Within r2SCAN shifted to the HSE06 gap, orthorhombic Cu2O5Tm2 (Pna21) is found to have a n (E ∥ a, λ = 589 nm) of 2.06, a refractive index along the b axis at 589 nm of 1.96 and a refractive index nc at 589 nm of 2.04.
orthorhombic CrFr2S2 (Ibam) was studied in r2SCAN+rVV10 shifted to the HSE06 gap, where its n (E ∥ a, λ = 589 nm) equals 2.12, its refractive index along the b axis at 589 nm equals 2.20 and its refractive index nc at 589 nm equals 2.24.
C4H4BrN2O3Rb (P21/c) was studied in r2SCAN+rVV10 shifted to the HSE06 gap, where its refractive index at 64° from [001] at a wavelength of 589 nm equals 1.56, its index of refraction at 23° to the a-axis for a wavelength of 589 nm equals 1.76 and its refractive index along the b axis at 589 nm equals 1.80.
triclinic C20H18CdN2O10 (P-1) was studied in r2SCAN+rVV10 shifted to the HSE06 gap, where its refractive index at 589 nm for light polarized at 26° to b equals 1.67, its refractive index at 14° from [001] at a wavelength of 589 nm equals 1.82 and its index of refraction at 31° to the a-axis for a wavelength of 589 nm equals 1.96.
tetragonal F2In2O5Ra3 (I4/mmm) was studied in r2SCAN shifted to the HSE06 gap, where its n(E ⊥ c) at 589 nm equals 1.94 and its refractive index nc at 589 nm equals 1.90.
Within r2SCAN+U shifted to the HSE06 gap, Mg2MnAsO6 (P1) is found to have a refractive index at 589 nm for light polarized at 59° to b of 1.92, a refractive index at 8° from [001] at a wavelength of 589 nm of 2.12 and an index of refraction at 22° to the a-axis for a wavelength of 589 nm of 2.13.
orthorhombic CaFe5O7 (Cmcm) was studied in r2SCAN+U shifted to the HSE06 gap, where its n (E ∥ a, λ = 589 nm) equals 2.25, its refractive index along the b axis at 589 nm equals 2.21 and its refractive index nc at 589 nm equals 2.06.
K(H2S)(SH) (Cmc21) was studied in r2SCAN+rVV10 shifted to the HSE06 gap, where its n (E ∥ a, λ = 589 nm) equals 1.92, its refractive index along the b axis at 589 nm equals 1.91 and its refractive index nc at 589 nm equals 1.80.
Within r2SCAN+rVV10 shifted to the HSE06 gap, monoclinic O9Se3W (Cc) is found to have an index of refraction at 11° to the a-axis for a wavelength of 589 nm of 2.08, a refractive index along the b axis at 589 nm of 2.08 and a refractive index at 37° from [001] at a wavelength of 589 nm of 2.25.
Within r2SCAN shifted to the HSE06 gap, CaYCuTeS2 (Cmcm) is found to have a n (E ∥ a, λ = 589 nm) of 2.75, a refractive index along the b axis at 589 nm of 2.76 and a refractive index nc at 589 nm of 2.84.